DFT results

| Compound | Space group | Theory | Magnetic moment [μ_B/atom] |
|---|---|---|---|
| WMoS4 | No. 6 | HSE06+D3 | 0.00 |
| CaZn2IrO6 | No. 15 | DFT (r2SCAN) | 0.00 |